Simulation summary

LiTl3Te2Se6 (C2/m) | HSE06 | calculated direct gap E_g^dir: 0.37 eV | bandgap calculated with spin–orbit coupling (SOC): 0.18 eV | calculated SOC-corrected minimum direct gap: 0.24 eV
AlNb3O6 (P6322) | r²SCANh | calculated direct gap E_g^dir: 2.32 eV | bandgap calculated with spin–orbit coupling (SOC): 2.08 eV | crystal density: 6.14 g cm⁻³ | energy relative to the most stable decomposition products: 63 meV atom⁻¹
LaO(NO3) (Pcca) | r²SCAN+rVV10 | calculated direct gap E_g^dir: 3.35 eV
C7H5NO5Pb (P21/c) | HSE06 | calculated direct gap E_g^dir: 3.81 eV | bandgap calculated with spin–orbit coupling (SOC): 3.65 eV | calculated SOC-corrected minimum direct gap: 3.77 eV
Ba2BeNpS5 (Cmc21) | HSE06 | calculated direct gap E_g^dir: 2.62 eV
Cs3K2TlF6 (C2/m) | r²SCAN | calculated direct gap E_g^dir: 4.80 eV | bandgap calculated with spin–orbit coupling (SOC): 4.31 eV
K2Zn(H2P2O7)2·2H2O (P-1) | HSE06 | calculated direct gap E_g^dir: 7.17 eV | bandgap calculated with spin–orbit coupling (SOC): 7.13 eV
Na2ZnSnO4 (Pc) | HSE06 | calculated direct gap E_g^dir: 3.47 eV
Tl2CdSnCl6 (R-3) | HSE06 | calculated direct gap E_g^dir: 3.66 eV | bandgap calculated with spin–orbit coupling (SOC): 3.07 eV | calculated SOC-corrected minimum direct gap: 3.62 eV
cesium tetrachloromanganate(II) (Cs2MnCl4) (P21/m) | r²SCAN+U+rVV10 | calculated direct gap E_g^dir: 4.60 eV
HgZn(SCN)4 (I-4) | HSE06 | calculated direct gap E_g^dir: 3.94 eV | bandgap calculated with spin–orbit coupling (SOC): 3.64 eV | calculated SOC-corrected minimum direct gap: 3.94 eV
ordered Ge0.5Si0.5O2 (I-4) | GW (G₀W₀@r²SCAN) | calculated direct gap E_g^dir: 8.71 eV | Z factor at the valence band edge: 0.81 | quasiparticle residue at the bottom of the conduction band: 0.87 | bandgap calculated with spin–orbit coupling (SOC): 8.63 eV | calculated SOC-corrected minimum direct gap: 8.71 eV